Simulation summary

Q: What does r²SCAN give for YTiB4 (P6/mmm)?
A: The energy above the convex hull is 28 meV per atom, the cohesive energy E_c is 6.44 eV atom⁻¹, the electronic DOS g(E_F) is 0.24 per eV per atom, the bare Sommerfeld coefficient is 3.42 mJ/(mol K²) and the calculated density is 4.90 g/cc.

Task: estimate the r²SCAN result for NbTiZn₂ (No. 123).
Answer: energy above the convex hull 31 meV per atom, cohesive energy E_c 3.71 eV atom⁻¹, electronic DOS g(E_F) 0.59 per eV per atom, bare Sommerfeld coefficient 5.56 mJ/(mol K²) and calculated density 7.28 g/cc

Q: What does r²SCAN give for Co₂Rh₃ (No. 71)?
A: The energy above the convex hull is 62 meV per atom, the cohesive energy E_c is 5.11 eV atom⁻¹, the electronic DOS g(E_F) is 0.98 per eV per atom, the bare Sommerfeld coefficient is 11.60 mJ/(mol K²) and the calculated density is 11.05 g/cc.

Q: What does r²SCAN give for Cd₃Tm (No. 63)?
A: The energy above the convex hull is 0.0 meV per atom, the electronic DOS g(E_F) is 0.40 per eV per atom, the bare Sommerfeld coefficient is 3.76 mJ/(mol K²) and the calculated density is 9.28 g/cc.

Q: What does r²SCAN give for Os₂Tb (No. 194) (remark: 4f levels left out)?
A: The energy above the convex hull is 0.0 meV per atom, the electronic DOS g(E_F) is 0.99 per eV per atom, the bare Sommerfeld coefficient is 6.99 mJ/(mol K²), the calculated density is 16.68 g/cc and the SOC-corrected formation energy is -0.385 eV atom⁻¹.

Q: What does r²SCAN give for IrMn₅ (No. 12)?
A: The energy above the convex hull is 15 meV per atom, the cohesive energy E_c is 4.10 eV atom⁻¹, the electronic DOS g(E_F) is 0.60 per eV per atom, the bare Sommerfeld coefficient is 8.52 mJ/(mol K²), the calculated density is 9.11 g/cc and the SOC-corrected formation energy is -0.224 eV atom⁻¹.

Q: What does r²SCAN give for PdSc₆Se₂ (No. 62)?
A: The energy above the convex hull is 0.0 meV per atom, the cohesive energy E_c is 4.75 eV atom⁻¹, the electronic DOS g(E_F) is 0.83 per eV per atom, the bare Sommerfeld coefficient is 17.64 mJ/(mol K²) and the calculated density is 4.72 g/cc.

Task: estimate the r²SCAN result for AcRh₃Sn₂ (No. 191).
Answer: energy above the convex hull 0.0 meV per atom, cohesive energy E_c 5.10 eV atom⁻¹, electronic DOS g(E_F) 0.34 per eV per atom, bare Sommerfeld coefficient 4.74 mJ/(mol K²), calculated density 10.36 g/cc and SOC-corrected formation energy -0.710 eV atom⁻¹

Task: estimate the r²SCAN result for Y2MnIr3P4 (P-4m2).
Answer: energy above the convex hull 75 meV per atom, cohesive energy E_c 5.71 eV atom⁻¹, electronic DOS g(E_F) 0.32 per eV per atom, bare Sommerfeld coefficient 7.5 mJ/(mol K²), calculated density 9.54 g/cc and SOC-corrected formation energy -1.060 eV atom⁻¹

Q: What does r2SCAN+rVV10 give for CrRb₂Se₃ (No. 63)?
A: The energy above the convex hull is 76 meV per atom, the cohesive energy E_c is 3.29 eV atom⁻¹, the electronic DOS g(E_F) is 0.39 per eV per atom, the bare Sommerfeld coefficient is 5.46 mJ/(mol K²) and the calculated density is 4.21 g/cc.

Q: What does r²SCAN give for Co₃Zr₂ (No. 43)?
A: The energy above the convex hull is 120 meV per atom, the cohesive energy E_c is 5.27 eV atom⁻¹, the electronic DOS g(E_F) is 0.87 per eV per atom, the bare Sommerfeld coefficient is 10.30 mJ/(mol K²) and the calculated density is 7.82 g/cc.

Task: estimate the r²SCAN result for Ir₂NTa₄ (No. 227).
Answer: energy above the convex hull 35 meV per atom, cohesive energy E_c 8.05 eV atom⁻¹, electronic DOS g(E_F) 0.83 per eV per atom, bare Sommerfeld coefficient 13.65 mJ/(mol K²), calculated density 17.74 g/cc and SOC-corrected formation energy -0.808 eV atom⁻¹

Q: What does r²SCAN give for Au₁₃In₂ (No. 2)?
A: The energy above the convex hull is 33 meV per atom, the cohesive energy E_c is 3.33 eV atom⁻¹, the electronic DOS g(E_F) is 0.29 per eV per atom, the bare Sommerfeld coefficient is 10.3 mJ/(mol K²), the calculated density is 16.42 g/cc and the SOC-corrected formation energy is -0.040 eV atom⁻¹.

Task: estimate the r²SCAN result for Co₂Ni (No. 62).
Answer: energy above the convex hull 23 meV per atom, cohesive energy E_c 4.70 eV atom⁻¹, electronic DOS g(E_F) 0.84 per eV per atom, bare Sommerfeld coefficient 5.94 mJ/(mol K²) and calculated density 9.15 g/cc

Q: What does r²SCAN give for CoIr₅ (No. 65)?
A: The energy above the convex hull is 15 meV per atom, the cohesive energy E_c is 6.71 eV atom⁻¹, the electronic DOS g(E_F) is 0.80 per eV per atom, the bare Sommerfeld coefficient is 11.28 mJ/(mol K²), the calculated density is 20.51 g/cc and the SOC-corrected formation energy is 0.009 eV atom⁻¹.

Q: What does r²SCAN give for Ni₅Pt₄Ru (No. 123)?
A: The energy above the convex hull is 50 meV per atom, the cohesive energy E_c is 5.29 eV atom⁻¹, the electronic DOS g(E_F) is 0.95 per eV per atom, the bare Sommerfeld coefficient is 22.4 mJ/(mol K²), the calculated density is 15.17 g/cc and the SOC-corrected formation energy is -0.055 eV atom⁻¹.